Calculated properties

r2SCAN run on Ba3LaHf2O9 (P-3m1) finished: occupation n_5p per Ba atom = 5.9, occupied Ba 5p band center relative to the Fermi level = -11.10 eV, occupation n_5d per La atom = 1.4, occupied La 5d band center relative to the Fermi level = -2.14 eV, occupation n_4f per La atom = 0.3, occupied La 4f band center relative to the Fermi level = -1.03 eV
r2SCAN run on Ca2Pd4Sn3Ge (P-4m2) finished: occupation n_4s per Ge atom = 1.6, occupied Ge 4s band center relative to the Fermi level = -8.49 eV, occupation n_4p per Ge atom = 3.0, occupied Ge 4p band center relative to the Fermi level = -3.05 eV